Task: estimate the r2SCAN result for Na₂CuAsS₄ (I4̄2m) (on the lattice of Na2CuSbS4).
Answer: lowest Γ-point phonon frequency excluding acoustic modes (imaginary reported as negative) 73.62 1/cm

Task: estimate the r2SCAN result for Rb₂PaNpO₆ (P4/mmm).
Answer: ΔEf -3.14 eV per atom

Q: What does r2SCAN give for CaAg₂AlF₈ (P2/m)?
A: The width of the fully spin-polarized energy window below the VBM is 0.34 eV and the CBM offset between the two spin channels is 3.16 eV.

Q: What does r2SCAN + spin-orbit coupling give for electrons in InGeTe3 (P-31m) (remark: The undoped crystal's own electrons and holes change the coefficient by 10 μV/K or more up to 10¹⁸ per cm³ at 600 K and up to 10¹⁹ at 900 K, and the second set's often at heavier doping and lower temperature too. Those values hang on the gap, and on giving electrons and holes the same relaxation time. r2SCAN usually makes a gap too narrow. HSE06 gives these bands a gap of 0.78 eV)?
A: The Seebeck coefficient (1e+18 cm⁻³ doping, 300 K) is -454 μV K⁻¹, the Seebeck coefficient (1e+19 cm⁻³ doping, 300 K) is -270 μV K⁻¹, the Seebeck coefficient (1e+20 cm⁻³ doping, 300 K) is -123 μV K⁻¹ and the Seebeck coefficient (1e+21 cm⁻³ doping, 300 K) is -31 μV K⁻¹.

Task: estimate the r2SCAN result for BiInTaO₆ (P4₂nm) (remark: has imaginary modes; may be too low, without LO-TO splitting).
Answer: ω_max 782 1/cm

Q: What does PBEsol+DMFT at 600 K with J = 0.3 eV and a fixed double counting give for L21 ScCo₂Ge (j: 0.3, double counting: fixed, bands: pbesol, kelvin: 600)?
A: The smaller of the magnetic-ion shares of the valence and conduction band edge states in DMFT, taken as 0 when no gap exists or a wide band sets it is 0.00 %.

Q: What does HISS give for a neutral Cr-on-B antisite defect in Cr₃B₂ (P4/mbm) (30-atom cell)?
A: The DOS within ~0.4 eV of EF is 0.361 states/eV per atom.

Task: estimate the HSE06+D3(BJ) result for PN₂F₅ (Immm).
Answer: V/N 15.5 Å³/atom

Task: estimate the r2SCAN result for Y5Si3 (P63/mcm) (at 600 K).
Answer: median free path ℓ of the phonons that carry heat 24 nm, median heat-carrier speed 3.4 km s⁻¹ and median heat-carrier lifetime 6.2 ps

Q: What does HSE06 give for MgTiO(BO₃) (Pmc2₁)?
A: The theoretical min. direct gap is 2.92 eV.

Q: What does r2SCAN+U give for Ba₂FeReO₆ (I4/mmm)?
A: The EFG tensor eigenvalue Vzz for Re is -1.24 ×10²¹ V/m², the (Vxx − Vyy)/Vzz at the Re site is 0.00, the magnitude of the Re quadrupole coupling constant is 58.1 MHz and the highest NQR transition frequency for Re is 17.4 MHz.

Q: What does r2SCAN+U+rVV10 give for Tl₄CrI₆ (P4/mnc)?
A: The effective mass of electrons in the (001) plane is 1.3 m_e and the me* along c is 0.56 m_e.

Task: estimate the HSE06 result for GaSnSb (P3̄m1) (+1.5% uniaxial strain along [1-100]).
Answer: strain energy 1.534 meV per atom and uniaxial stress σ (positive in tension) 1.054 GPa

Q: What does HSE06 give for Sc on the Hf site next to the Cu interstitial in monoclinic hafnium oxide (remark: shallow levels aren't counted)?
A: The most positive stable charge state is 2 e and the lowest stable charge state q_min is -2 e.

Task: estimate the r2SCAN+U+rVV10 result for Cs2KMn2Br7 (I4/mmm).
Answer: conduction-band density-of-states effective mass 0.45 m_e, effective conduction band density of states (300 K) 7.6e+18 per cm³, gap to the next-higher conduction band in the same spin channel 0.12 eV, effective hole mass 4.8 m_e, DOS effective mass m*_DOS (holes) 6.9 m_e and effective density of states at the valence band edge at 300 K 4.5e+20 per cm³

Task: estimate the r2SCAN result for Y₂Ru₂Al (Immm).
Answer: C44 20.6 GPa, C55 51.2 GPa and C66 38.2 GPa